DFT results

| Formula | Symmetry | System | Theory | Result |
|---|---|---|---|---|
| KGdGeS4 | P21 | at 600 K | r2SCAN+rVV10 | median velocity of phonons carrying heat along the worst-conducting direction 1.1 km/s; median lifetime of heat-carrying phonons along the direction of lowest thermal conductivity 5.9 ps |
| Na8UO6 | R-3 | 300 K | r2SCAN+rVV10 | median velocity of phonons carrying heat along the worst-conducting direction 2.0 km/s; median lifetime of heat-carrying phonons along the direction of lowest thermal conductivity 52 ps |
| MgAl2Se4 | I-42m | at 600 K | r2SCAN+rVV10 | median velocity of phonons carrying heat along the worst-conducting direction 1.7 km/s; median lifetime of heat-carrying phonons along the direction of lowest thermal conductivity 23 ps |
| CoMnP2O7 | P1 | 300 K | r2SCAN+U | median velocity of the phonons responsible for heat conduction 2.8 km/s |
| CaPdTeO6 | P-31c | 300 K | r2SCAN meta-GGA | median v_g (heat carriers, highest-κ direction) 2.6 km/s; median heat-carrier lifetime in the most thermally conductive direction 13 ps |
| NiPdGaF6 | C2/c | 300 K | r2SCAN+U | median velocity of phonons carrying heat along the worst-conducting direction 1.1 km/s; median lifetime of heat-carrying phonons along the direction of lowest thermal conductivity 9.6 ps |
| V5Se4 | C2/m | at 300 K | r2SCAN meta-GGA | median velocity of phonons carrying heat along the worst-conducting direction 1.5 km/s; median lifetime of heat-carrying phonons along the direction of lowest thermal conductivity 17 ps |
| CuAuS | Cmcm | 300 K | r2SCAN meta-GGA | median v_g (heat carriers, highest-κ direction) 2.3 km/s; median heat-carrier lifetime in the most thermally conductive direction 8.0 ps |
| Sr4MgSi2N6 | Fddd | 300 K | r2SCAN meta-GGA | median velocity of phonons carrying heat along the worst-conducting direction 2.0 km/s; median lifetime of heat-carrying phonons along the direction of lowest thermal conductivity 4.7 ps |
| KTbGeS4 | P21 | 600 K | r2SCAN+rVV10 | median v_g (heat carriers, highest-κ direction) 1.8 km/s; median heat-carrier lifetime in the most thermally conductive direction 3.9 ps |
| palladium disulfide | C2/m | 300 K | r2SCAN+rVV10 | median v_g (heat carriers, highest-κ direction) 2.5 km/s; median heat-carrier lifetime in the most thermally conductive direction 12 ps |
| NaHoSe2 | R-3m | 300 K | r2SCAN+rVV10 | median velocity of phonons carrying heat along the worst-conducting direction 1.0 km/s; median lifetime of heat-carrying phonons along the direction of lowest thermal conductivity 12 ps |